Computed values

Crystal  Symmetry  Method  Remark  Result
Cs2W3O9(TeO3)  P63, no. 173  optB86b-vdW  -  cell volume 579.6 Å³; number of formula units Z 2
Na2Ca2AsP  P-4m2  PET-OMat-S (machine-learned potential)  -  cell volume 162.2 Å³; number of atoms in the cell 6
FePtPdNi  Pmmm, no. 47  PET-OMat-S (machine-learned potential)  -  cell volume 54.36 Å³; number of atoms in the cell 4
FeTiS2  P21/m, no. 11  GGA-PBE  -  cell volume (8 atoms) 115.9 Å³
HfTiSi2  P21/m, no. 11  PET-OMAD-S (machine-learned potential)  -  cell volume 125.4 Å³; number of formula units Z 2; volume per atom 15.68 Å³
CsBaHgBi  F-43m, no. 216  TPSS  -  cell volume (16 atoms) 662.9 Å³; volume per atom 41.43 Å³
bcc In  -  OFR2  -  cell volume 51.95 Å³; number of atoms in the cell 2
MnFe3  Pmm2, no. 25  MEAM (force field)  -  cell volume 47.56 Å³; number of formula units Z 1
MnCo4Pd4  I4/mmm  r²SCAN  -  cell volume (18 atoms) 239.0 Å³; volume per atom 13.28 Å³
MgLa3Ce3Sn  P-4m2, no. 115  MS0  doubtful  cell volume 242.6 Å³; number of atoms in the cell 8
MgBeF4  Cmcm, no. 63  PBE0  -  cell volume (24 atoms) 259.2 Å³; volume per atom 10.80 Å³
LiIn3P2Te2  P-4m2, no. 115  r²SCAN  -  cell volume (Z = 1) 232.6 Å³; volume per atom 29.07 Å³
Eu6Pd6Si17  I-42m, no. 121  PBE+U  -  cell volume (58 atoms) 1163 Å³; volume per atom 20.05 Å³
PbNi2HfO6  R3, no. 146  r²SCAN+U  -  cell volume (hexagonal axes, Z = 3) 346.5 Å³
ReMoPAs3  Cm, no. 8  MACE-MPA-0 (machine-learned potential)  -  cell volume 193.3 Å³; number of formula units Z 2
SrCa2Bi2  P-3m1, no. 164  r²SCAN+rVV10  -  cell volume 187.8 Å³; number of formula units Z 1